Simulation summary

DFT-r2SCAN gives tetragonal Ti2CrRu [P4/mmm] an average Ti Bader charge of 1.22 e, an average Cr Bader charge of -0.53 e and an average Ru Bader charge of -1.91 e.
DFT-r2SCAN gives rhombohedral Ta3V8Pt [R3m] a ħω_p (intraband, unscreened) of 3.14 eV, a minimum unscreened plasma energy over polarizations of 2.83 eV, an energy of the lowest plasmon mode of 16.07 eV, a solar absorptance of an opaque sample of 37 %, a T_vis of a 10 nm film of 14 % and a width of the hyperbolic frequency range of 0.00 eV.
DFT-HSE06 predicts that a Bi dopant on a Ga site (BiGa) in gallium mononitride (GaN) (remark: further charges may be stable) has a zero-phonon line (ZPL) for electron capture at q = +2 of 1.82 eV, a reorganization energy for electron capture by the q = +2 defect of 0.65 eV, a ⟨ħω⟩ (e⁻ capture, initial q = +2) of 80 meV, a Huang–Rhys factor S (lower bound, electron capture, q = +2) of 8.2, a classical barrier height E_b for radiationless electron capture at defect charge +2 of 0.53 eV and an E_em (radiative e⁻ capture, initial charge +2) of 1.17 eV.
the Boltzmann equation for a metal (r2SCAN, scaled by Ziman's formula, with PBEsol's spin-orbit correction) gives rhombohedral Hf2CN [R-3m] a phonon-limited resistivity at 77 K from the Ziman formula (r2SCAN, including any spin-orbit correction) of 1.11 μΩ·cm.
DFT-r2SCAN predicts that rhombohedral Zr6SbN [R-3] has an atomic volume of 20.4 Å^3/atom.
DFT-HSE06 predicts that tetragonal CsCuC2 [P42/mmc] has a theoretical VBM–CBM gap of 2.86 eV.
DFT-r2SCAN predicts that monoclinic MnTi4S8 [C2/m] has a Pugh ratio (K/G) of 1.32, a P-wave velocity V_P of 5.55 km s⁻¹, a v_t of 3.41 km s⁻¹, a mean sound speed of 3.76 km s⁻¹, a Debye characteristic temperature of 422 K and a minimum lattice contribution to the thermal conductivity of 0.98 W/m-K.
DFT-r2SCAN gives orthorhombic Sr2Si2O5(OH)2·H2O [Fdd2] an E_form of -2.44 eV per atom.